Calculated properties

## tetragonal intermetallic Zr2Rh [I4/mmm, #139]
r2SCAN results
interband contribution to ε_2 at 3 eV: 16
interband contribution to ε_2 at 5 eV: 11

## cubic barium holmium rhenium oxide Ba2HoReO6 [Fm-3m, #225]
r2SCAN results
reflection dip wavelength λ_dip: 690 nm
reflectance at the dip: 2 %

## monoclinic zinc beryllium telluride ZnBe2Te3 [Cc, #9], (101) facet
r²SCAN+rVV10 results
specific surface energy: 0.52 J/m²

## monoclinic ytterbium cobalt silicide Yb5Co4Si14 [P21/c, #14]
r2SCAN results
3p-projected electron count per Si site in the occupied bands: 2.7
occupied Si 3p band centre relative to E_F: -3.67 eV